With r²SCAN, we obtain for Ag1 Al4 Ga2 La1 in P4/mmm an energy below which phonons contribute half of the electrical resistivity at 77 K of 10 meV.
With r²SCAN, we obtain for Sr2Pd3CuGe4 in P-4m2 an energy below which phonons contribute half of the electrical resistivity at 77 K of 7.6 meV.
Calculations on Cu1 Mg3 Pd1 Y3 Zn1 in P-6 with r²SCAN yield an energy below which phonons contribute half of the electrical resistivity at 77 K of 11 meV.
Calculations on C14 CaMg2 with r²SCAN yield an energy below which phonons contribute half of the electrical resistivity at 77 K of 17 meV.